Calculated properties

DFT (r2SCAN) run on A15 Ta3Sb finished: density of electronic states g(E) within roughly 0.2 eV on either side of the Fermi level = 0.322 states/eV per atom
PET-OMat-S+D3(BJ) (machine-learned potential) run on Bi1 Sb3 Se2 Te4 (space group #8), two-dimensional crystal, 1 layer finished: cleavage energy = 0.39 J/m2
DFT (r2SCAN) run on Cl3 K1 Mn1 (space group #62) finished: ρ = 2.72 g cm⁻³, energy above the convex hull of competing phases = -16 meV per atom, energy of cohesion = 3.50 eV/atom; vs expt.: Cl3 K1 Mn1 (tetragonal perovskite): density = 2.67 g/cm³ (flotation in toluene)
DFT (r2SCAN) run on B1 Br4 K1 (space group #52) finished: maximum zone-center phonon frequency without the nonanalytic correction = 618 cm^-1, frequency of the most intense Raman mode in the 120–400 cm⁻¹ range = 238 cm^-1, Raman scattering efficiency of the strongest peak in the 120–400 cm⁻¹ range = 86.3 10⁻⁹ per cm and steradian, total Raman scattering efficiency in the 120–400 cm⁻¹ range (excluding LO modes) = 160.9 10⁻⁹ per cm and steradian, Raman area ratio A_peak/A_total (strongest peak within 120–400 cm⁻¹ over full spectrum) = 36 %
DFT (r2SCAN) run on Li1 Mg1 O4 V1 (space group #63) finished: magnetic moment = 0.00 Bohr magnetons per atom
HSE (33% exact exchange) defect energies in mass action run on GaAs, doped with 10^19.3 cm⁻³ Zn, grown at 600 °C with anion share 0.8 and 10^−1 bar of hydrogen, annealed at 400 °C finished: log₁₀ of the free-hole density nh in cm⁻³ = 19.30, log10 of the compensating charge density in cm⁻³ = 16.64, μ − μ_sat = -0.0517 eV
DFT (PBE) run on HgZnS2 (space group P3m1) finished: atomic volume = 23.6 Å3/atom
r2SCAN+rVV10 run on Cd1 Li1 P1 S4 (space group #82) finished: calculated direct band gap = 3.48 eV
DFT (PBE) run on Mn4 O1 S3 (space group #160) finished: atomic volume = 19.8 Å3/atom
DFT (r2SCAN) run on As1 Mn1 Ni1 (space group #194) finished: magnetic moment = 1.36 Bohr magnetons per atom
r2SCAN+rVV10 run on Cl1 I1 N2 Si2 (space group #7) finished: formation enthalpy = -1.16 eV/atom
PET-OMat-S (machine-learned potential) run on Al1 Ga2 P3 (space group #119) finished: isotropic average of the lattice thermal conductivity tensor at 300 K = 41.29 W/(m·K), κL perpendicular to c at 300 K = 45.60 W/(m·K), mean κ_lat of the monoisotopic crystal at T = 300 K = 42.44 W/(m·K)
DFT (PBE) run on Fe1 Sb1 V1 (space group #164), no spin finished: formation enthalpy = 0.09 eV/atom
DFT (PBEsol) run on zincblende ZnO, +1% uniaxial strain along [001] finished: B0 = 146 GPa; vs expt.: unstrained ZnO (P63mc): bulk modulus = 143.6 GPa (ultrasonics)
PBEsol with the coupling to phonons run on C1 Hf2 Tl1 (space group #194) finished: γ = 2.55 mJ/(mol K²)
DFT (PBEsol) run on Al3 As5 Ga2(11-20) slab (space group #8), 6.0 Å film finished: surface IP = 5.23 eV